Calculated properties

compound  symmetry  system  method  remark  result
RuCuAl3  I4mm  neutral Cu vacancy, 25-atom cell, from the pure elements  PET-MAD-S 1.6 (machine-learned potential)  -  formation energy 0.75 eV
CuAgAuIn  F-43m  -  DFT (r2SCAN)  elastically unstable  ρ_calc 11.8 g/cm^3
YAl(BO3)2  R-3  -  DFT (r2SCAN)  -  bulk modulus B_0 182 GPa
Nb2GaP  R-3m  keeping the Zr2GaP lattice  DFT (PBEsol)  -  bulk resistivity at room temperature 70.3 μΩ-cm